First-principles data

[HISS] TaW3Mo2 (Cmm2): volume of the unit cell (Z = 2) = 190.8 Å³
[DFT (PBEsol)] LiNbFeSn (F-43m): volume of the unit cell (16 atoms) = 226.0 Å³, volume per atom = 14.13 Å³
[r2SCAN+rVV10] Cs2TiBr4Cl2 (I4/mmm): unit cell volume (Z = 2) = 575.4 Å³
[DFT (PBEsol)] Y3ReB7 (Cmcm): conventional cell volume = 510.9 Å³, number of atoms in the cell = 44
[r2SCAN meta-GGA] CoCu2In3 (P-3m1): unit cell volume (6 atoms) = 95.26 Å³
[DFT (PBE)] cubic magnesium peroxide: unit cell volume = 117.2 Å³, number of formula units Z = 4, volume per atom = 9.769 Å³
[r2SCAN meta-GGA] Au2In3 (P-3m1): unit cell volume = 116.2 Å³, number of atoms in the cell = 5
[r2SCAN+rVV10] Sn5PbO8 (P-1): cell volume V = 234.1 Å³, number of formula units Z = 1, volume per atom = 16.72 Å³
[r2SCAN+D3(BJ)] GaPSiSe (P3m1): unit cell volume (Z = 1) = 89.35 Å³
[r2SCAN meta-GGA] KLiF2 (C2/c): unit cell volume = 452.5 Å³, number of formula units Z = 8
[HSEsol] La12AgBiMg5Pt5O36 (P-1): volume of the unit cell (Z = 1) = 753.0 Å³
[r2SCAN meta-GGA] Ta2Zn (Fmmm): conventional cell volume = 202.1 Å³, number of atoms in the cell = 12, volume per atom = 16.84 Å³
[BEEF-vdW] CdHg3Se2Te2 (Cmm2): conventional cell volume = 556.2 Å³, number of formula units Z = 2
[r2SCAN+rVV10] NaMgSbSe3 (P2_1/m): cell volume (Z = 2) = 283.2 Å³
[r2SCAN+rVV10] CsLaCdTe3 (Cmcm): cell volume V = 947.0 Å³, number of formula units Z = 4, volume per atom = 39.46 Å³
[r2SCAN+rVV10] AgTaMoS4 (Cmcm): conventional cell volume = 1070 Å³, number of atoms in the cell = 56, volume per atom = 19.10 Å³
[r2SCAN meta-GGA] OsInGa2 (P2_1/c): unit-cell volume = 310.7 Å³, number of atoms in the cell = 16, volume per atom = 19.42 Å³
[r2SCAN meta-GGA] In4Al2N3P3 (P3m1): cell volume V (12 atoms) = 222.6 Å³
[r2SCAN meta-GGA] Hf6Sn2B (P-62m): volume of the conventional unit cell (Z = 1) = 178.6 Å³
[DFT (PBEsol)] Li2SnN2 (P-3m1): unit cell volume = 50.08 Å³, number of atoms in the cell = 5
[PET-OMat-S+D3(BJ) (machine-learned potential)] Ca2SCl2 (P-3m1): conventional cell volume = 126.5 Å³, number of atoms in the cell = 5
[r2SCAN meta-GGA] PdTl2Pb2 (P4/mnc): cell volume V (20 atoms) = 537.2 Å³
[MS-B86bl] InGa2B3As6 (P3m1): conventional cell volume (Z = 1) = 228.3 Å³
[DFT (PBEsol)] Ir4Al3Ga (Im-3m): conventional cell volume = 215.6 Å³, number of formula units Z = 2
[r2SCAN+rVV10] Sn2(BF4)F3 (C2): cell volume V (Z = 4) = 641.6 Å³
[r2SCAN meta-GGA] CsPd3Tl3Pb2 (P-3m1): unit-cell volume = 267.4 Å³, number of formula units Z = 1
[r2SCAN meta-GGA] KLaNbMoO6 (P21): unit cell volume (40 atoms) = 516.8 Å³
[DFT (PBE)] Ti2AgAl (P4/mmm): cell volume = 66.50 Å³, number of atoms in the cell = 4
[r2SCAN meta-GGA] HgBr2 (mercuric bromide) (R-3m): volume of the unit cell (hexagonal axes) = 304.4 Å³, number of formula units Z = 3, volume per atom = 33.82 Å³
[r2SCAN meta-GGA] Ni4Au2Si7 (C2/m): volume of the unit cell = 358.0 Å³, number of atoms in the cell = 26
[r2SCAN meta-GGA] Cu2AuIn (P4/mmm): volume of the unit cell (4 atoms) = 61.29 Å³, volume per atom = 15.32 Å³
[DFT (PBEsol)] Cd8TeSe4S3 (P3m1): unit cell volume (16 atoms) = 441.1 Å³